Computed values

TaV5 (P-3m1) by PET-MAD-S 1.6 (machine-learned potential) -> volume of the conventional unit cell (Z = 1) 86.06 Å³
NbSi3C4 (P3m1) by MACE-MPA-0 (machine-learned potential) -> volume of the conventional unit cell 92.29 Å³, number of atoms in the cell 8, volume per atom 11.54 Å³
NiPdCo2Ru4 (Amm2) by GGA-PBEsol -> volume of the conventional unit cell 198.6 Å³, number of formula units Z 2
Cd2Zn2SSe2Te (P1) by r²SCAN -> volume of the conventional unit cell 209.0 Å³, number of formula units Z 1, volume per atom 26.12 Å³
SnRh (Pm-3m) by r²SCAN -> volume of the conventional unit cell 33.90 Å³, number of atoms in the cell 2
V2ZrN4 (Cmcm) by GFN1-xTB (tight binding) (remark: doubtful: it relaxed to a cell whose proportions differ from the given one's by over 8%) -> volume of the conventional unit cell (Z = 4) 230.4 Å³, volume per atom 8.230 Å³
Rh3CsS5 (C2/m) by r²SCAN -> volume of the conventional unit cell (Z = 4) 716.0 Å³
Ni2TiLa (Amm2) by r²SCAN -> volume of the conventional unit cell 144.8 Å³, number of formula units Z 2
Ni3CuO4 (Fmmm) by r2SCAN+rVV10 -> volume of the conventional unit cell (Z = 4) 314.5 Å³, volume per atom 9.828 Å³
HfAu2In (P4/mmm) by r²SCAN -> volume of the conventional unit cell (4 atoms) 78.30 Å³
AuCu3-type In3Y by PET-OMat-S (machine-learned potential) -> volume of the conventional unit cell (Z = 1) 101.3 Å³
Cs3TaO8 (I-42m) by vdW-DF-cx -> volume of the conventional unit cell 448.7 Å³, number of formula units Z 2
ordered Mg0.5Cd0.5S0.5Te0.5 (P3m1) by SevenNet-l3i5 (machine-learned potential) -> volume of the conventional unit cell 119.5 Å³, number of atoms in the cell 4, volume per atom 29.88 Å³
TiW2O8 (P-3m1) by rVV10 -> volume of the conventional unit cell 168.5 Å³, number of formula units Z 1
ordered Ba0.5Sr0.5Ru2P2 (Cmmm) by MS-B86bl -> volume of the conventional unit cell (20 atoms) 387.1 Å³
W2MoSe2S2Te2 (Cm) by r2SCAN+D3(BJ) -> volume of the conventional unit cell 382.7 Å³, number of atoms in the cell 18
ZnHg2S3 (Cmc21) by r2SCAN+D3(BJ) -> volume of the conventional unit cell 558.0 Å³, number of formula units Z 4
SnZrGe2O8 (Cmmm) by SevenNet-0 (machine-learned potential) -> volume of the conventional unit cell (Z = 2) 271.8 Å³
Ti (titanium) (Fm-3m) by GGA-PBE -> volume of the conventional unit cell (4 atoms) 69.22 Å³
WSi2P4 (R3m) by r2SCAN+rVV10 -> volume of the conventional unit cell (hexagonal axes) 391.0 Å³, number of atoms in the cell 21
Al7MgLa2 (P-4m2) by r²SCAN -> volume of the conventional unit cell 218.3 Å³, number of formula units Z 1
PdSrH6 (R-3m) by r²SCAN -> volume of the conventional unit cell (hexagonal axes) 248.8 Å³, number of formula units Z 3, volume per atom 10.37 Å³
Se2I (C2/m) by HSE06+D3(BJ) -> volume of the conventional unit cell 351.0 Å³, number of formula units Z 4
Al3Ga2InP6 (R3) by DFT-LDA -> volume of the conventional unit cell (hexagonal axes) 747.2 Å³, number of atoms in the cell 36
SnAgSc (F-43m) by SCAN -> volume of the conventional unit cell (12 atoms) 266.8 Å³
Al6Sc2Y (P6/mmm) by r²SCAN -> volume of the conventional unit cell 173.0 Å³, number of atoms in the cell 9
YInSi2O7 (C2) by r²SCAN -> volume of the conventional unit cell 273.9 Å³, number of atoms in the cell 22
Sn8AuAg (C222) by HSE -> volume of the conventional unit cell 510.0 Å³, number of atoms in the cell 20, volume per atom 25.50 Å³
Ni5Pt3Ge3Si5 (Cm) by HSE -> volume of the conventional unit cell 433.2 Å³, number of formula units Z 2, volume per atom 13.54 Å³
Cs2Ag2ZrTe4 (C222) by r²SCAN -> volume of the conventional unit cell 677.0 Å³, number of atoms in the cell 18
HfZr3O8 (P-4m2) by vdW-DF -> volume of the conventional unit cell (12 atoms) 143.1 Å³, volume per atom 11.93 Å³
GaSe (Pnnm) by r2SCAN+D4 -> volume of the conventional unit cell 206.1 Å³, number of atoms in the cell 8, volume per atom 25.77 Å³